Calculated properties

## SrGa3 in I4_1/amd
r2SCAN+rVV10 results
volume of the unit cell: 706.6 Å³
number of formula units Z: 8
volume per atom: 22.08 Å³

## Fr2Bi2O5 in P1
r²SCAN results
volume of the unit cell: 215.5 Å³
number of atoms in the cell: 9

## Li2CuVSe2S2 in Pmm2
r²SCAN results
volume of the unit cell (Z = 2): 378.9 Å³

## Y7TiGeW7O32 in P1
r2SCAN+U results
volume of the unit cell (Z = 1): 594.7 Å³
volume per atom: 12.39 Å³

## Ti6ZnAlC2 in P4/mmm
r²SCAN results
volume of the unit cell (Z = 1): 143.8 Å³
volume per atom: 14.38 Å³

## α-Ga4GeO8 in C2/m
PBE+D3(BJ) results
volume of the unit cell (Z = 2): 289.0 Å³

## Li3YSc2Te6 in C2/m
r2SCAN+rVV10 results
volume of the unit cell (Z = 2): 639.6 Å³

## BaSrZr2O3N2 in P4mm
r²SCAN results
volume of the unit cell (Z = 2): 286.7 Å³
volume per atom: 15.93 Å³

## TaNb2Mo3 in Amm2
PET-MAD-S 1.6 (machine-learned potential) results
volume of the unit cell: 201.9 Å³
number of atoms in the cell: 12

## Ag2Cu3 in Fmmm
SevenNet-0 (machine-learned potential) results
volume of the unit cell (20 atoms): 286.6 Å³
volume per atom: 14.33 Å³

## CuScSSe in Pmm2
r²SCAN results
volume of the unit cell: 90.03 Å³
number of formula units Z: 1

## SnGeS2 in Cmcm
r2SCAN+rVV10 results
volume of the unit cell: 432.5 Å³
number of formula units Z: 4
volume per atom: 27.03 Å³

## SiSbTe3 in R-3
DFT-LDA results
volume of the unit cell (hexagonal axes, 30 atoms): 924.2 Å³

## CsAgZn12Al2 in P321
r2SCAN+rVV10 results
volume of the unit cell (Z = 1): 294.4 Å³

## Ti2AlN MAX phase
r2SCAN+rVV10 results
volume of the unit cell: 104.2 Å³
number of atoms in the cell: 8

## SnGeSb4Te8 in Cm
PBE+D3 results
volume of the unit cell: 905.6 Å³
number of formula units Z: 2

## ScZr5C6 in C2/m
r²SCAN results
volume of the unit cell: 312.2 Å³
number of formula units Z: 2

## Sn5STe4 in R-3m
GGA-PBEsol results
volume of the unit cell (hexagonal axes): 881.4 Å³
number of formula units Z: 3

## W2CSi in Pmm2
r²SCAN results
volume of the unit cell (4 atoms): 52.29 Å³

## SnGeSiN4 in Imma
PET-OMat-S (machine-learned potential) results
volume of the unit cell: 299.5 Å³
number of formula units Z: 4

## HfTi2Bi in P21/m
r²SCAN results
volume of the unit cell: 163.3 Å³
number of formula units Z: 2

## ScB7N8 in Cmm2
PBE+D3(BJ) results
volume of the unit cell: 288.0 Å³
number of formula units Z: 2

## CaLa2CSn in Cmmm
GGA-PBEsol results
volume of the unit cell (Z = 2): 263.0 Å³

## HfCo2NiSi4 in Pm
GGA-PBEsol results
volume of the unit cell: 102.0 Å³
number of formula units Z: 1

## Sc2Te2S in R-3m
HSE06+D3 results
volume of the unit cell (hexagonal axes): 392.4 Å³
number of formula units Z: 3

## Ta6NbMo5 in Immm
r²SCAN results
volume of the unit cell: 404.5 Å³
number of atoms in the cell: 24

## O3-NaCoO2 in R-3m
r2SCAN+rVV10 results
volume of the unit cell (hexagonal axes): 110.2 Å³
number of formula units Z: 3

## IrRhPt4Al8 in P2/m
HSE03 results
volume of the unit cell: 211.0 Å³
number of formula units Z: 1

## Cr2Mn3Al in P4/mmm
HSE results
volume of the unit cell (6 atoms): 66.32 Å³

## Sc6Ir2B in P4/mmm
r²SCAN results
volume of the unit cell (Z = 4): 673.9 Å³

## Sc4AgZnAl2 in R-3m
r²SCAN results
volume of the unit cell (hexagonal axes): 467.0 Å³
number of atoms in the cell: 24

## MoOCl2 in C2/m
r2SCAN0 results
volume of the unit cell (Z = 4): 330.9 Å³